Calculated properties

Crystal; Symmetry; Case; Functional; Remark; Result
Ni5Cu6; C2/m; -; DFT (r2SCAN); -; "resistivity times mean free path along worst axis 11.6 ×10⁻¹⁶ Ω m²; spin polarisation of current 74 %"
Nb5V; Cmmm; -; DFT (r2SCAN); -; net moment 0.00 μB/atom
BeOsSi; I4mm; -; hybrid DFT (HSE06); -; energy of formation -0.64 eV/atom
Ta2Co3Al; P4/mmm; -; DFT (PBEsol); -; energy of formation -0.32 eV/atom
PtPuBr6; C2/m; -; r2SCAN+rVV10; -; sizes of spin moments (with spin-orbit coupling, Pu) 4.06 μB
ZrCu7Ga5; Imm2; -; DFT (r2SCAN); -; "permittivity at 633 nm (ε1) -5.0; permittivity at 633 nm (ε2) 22"
K6CoSe4; P6_3mc; -; r2SCAN+rVV10; -; "vibrational free energy (50 K) 21 meV/atom; vibrational free energy (100 K) 15 meV/atom; vibrational free energy (200 K) -11 meV/atom; vibrational free energy (298 K) -49 meV/atom; vibrational free energy (600 K) -209 meV/atom; vibrational free energy (1000 K) -482 meV/atom"
In2AlP3; I-4m2; -; DFT (r2SCAN); -; bulk modulus 75 GPa
Tl3Sc3NpSe8; R-3m; -; r2SCAN+rVV10; -; "field gradient Vzz (Tl) -7.21 ×10²¹ V/m²; field gradient's asymmetry (Tl) 0.14; field gradient Vzz (Sc) -0.21 ×10²¹ V/m²; field gradient's asymmetry (Sc) 0.43; quadrupole coupling size (Sc) 1.11 MHz; highest NQR line (Sc) 0.233 MHz"
SrCaAuGa; Amm2; -; DFT (r2SCAN); -; "field gradient Vzz (Sr) -2.39 ×10²¹ V/m²; field gradient's asymmetry (Sr) 0.82; quadrupole coupling size (Sr) 17.6 MHz; highest NQR line (Sr) 2.77 MHz; field gradient Vzz (Ca) 1.13 ×10²¹ V/m²; field gradient's asymmetry (Ca) 0.63"
chromium carbodiimide (Cr2(CN2)3); R-3c; -; DFT (r2SCAN); -; "gap slope with pressure 9.0 meV/GPa; calculated gap slope with log volume -0.82 eV; calculated least direct gap slope with log volume -1.03 eV; log moment slope with log volume 0.21; hydrostatic bulk modulus 90.4 GPa"
In4Al2SbAs5; P3m1; -; PET-OMat-S+D3(BJ) (machine-learned potential); -; "elastic constant C44 21.54 GPa; Poisson's ratio (Hill average) 0.308; Vickers hardness (empirical estimate) 3.641 GPa; longitudinal speed of sound in a polycrystal 4.140 km/s; transverse speed of sound in a polycrystal 2.180 km/s; elastic Debye temperature 240.3 K"
CaPt4In6; I-42m; -; DFT (r2SCAN); -; "interband ε2 (3 eV) 20; interband ε2 (5 eV) 6.2"
CaMgAu5; I-4m2; -; DFT (r2SCAN); -; "plasma frequency 5.08 eV; rms Fermi velocity 7.66 ×10⁵ m/s; resistivity times mean free path 15.5 ×10⁻¹⁶ Ω m²; lowest plasma frequency 4.85 eV; highest plasma frequency 5.19 eV; resistivity times mean free path along best axis 15.5 ×10⁻¹⁶ Ω m²"
MnZnCd2In3; C2/m; -; MACE-MPA-0 (machine-learned potential); -; lowest optical phonon at the zone centre (negative if imaginary) -27.99 cm⁻¹
BaNd2ZnS5; I4/mcm; -; DFT (r2SCAN); 4f levels left out; "energy above hull 14 meV/atom; density 5.09 g/cm³"
Ca2PtAg; P2_1/m; -; DFT (r2SCAN); -; "colour CIELAB (L*) 78; colour CIELAB (a*) -1; colour CIELAB (b*) 11; colour CIELAB (C*) 11"
Sn7Nb12O44(001); P-1; -; DFT (r2SCAN); -; surface energy 1.19 J/m2
Mn8Ir9Au5Al4; Amm2; -; DFT (r2SCAN); -; net moment 0.00 μB/atom
Zn2VO4; C2/m; -; r2SCAN+U; -; "highest phonon frequency 748 cm-1; highest longitudinal phonon frequency at gamma 748 cm-1; mean phonon frequency 343 cm-1; Debye temperature of the mean phonon frequency 658 K; widest phonon gap 0 cm-1; zero point energy 63.8 meV/atom"
Ti3ZnC; Pm-3m; -; DFT (r2SCAN); -; "wavelength (dip in reflectance) 400 nm; reflectance (dip in reflectance) 47 %"
ZrGa2-type TiAl2; -; Ru_Al (site 1 of 3), Ru doping level: 6.25%; v2-sregTM; -; density of states within about 0.4 eV of the Fermi level 0.562 states/eV per atom
CaMg4; Immm; -; DFT (r2SCAN); -; "interband ε2 (3 eV) 4.0; interband ε2 (5 eV) 1.5"
orthorhombic MnNiGe; -; -; Meep, on r2SCAN; -; "contrast of the mask's dense lines 95.7 %; mask's difference in best focus between two pitches 6.7 nm"
InGeSb2; R-3m; -; PET-OMat-S (machine-learned potential); -; lowest optical phonon at the zone centre (negative if imaginary) 70.61 cm⁻¹
Cu2ZnSnS4; Pmn21; Li on Zn's site; hybrid DFT (HSE06); -; "transition level above valence band (0/-1) 0.07 eV; transition level below conduction band (0/-1) 1.15 eV"
MgTi2In4; I4/mmm; -; DFT (r2SCAN); -; "log moment slope with log volume 1.82; hydrostatic bulk modulus 69.5 GPa"
ordered InSb0.75As0.25; Pm-3m; -; PET-OMAD-S (machine-learned potential); -; "shear modulus (Hill average) 16.07 GPa; Young's modulus (Hill average) 43.95 GPa; highest zone-centre vibration of the computed cell 148.6 cm⁻¹; Poisson's ratio (Hill average) 0.367"
ordered LaIn1.5Al0.5; Fmmm; -; DFT (r2SCAN); -; states at the Fermi level 0.49 per eV per atom
CsAu3Se2; P-3m1; hole carriers; r2SCAN + SOC; -; "Seebeck coefficient at 300 K (doping 1e+18 per cm³) 458 μV/K; Seebeck coefficient at 300 K (doping 1e+19 per cm³) 269 μV/K; Seebeck coefficient at 300 K (doping 1e+20 per cm³) 124 μV/K; Seebeck coefficient at 300 K (doping 1e+21 per cm³) 36 μV/K"
low-temperature La2WO6; -; -; DFT (r2SCAN); -; "density 7.40 g/cm³; energy above competing phases 7 meV/atom; cohesive energy 6.92 eV/atom"
Ca2Ir4InGe3; P-4m2; -; DFT (PBEsol); without LO-TO splitting; top optical phonon 284 cm-1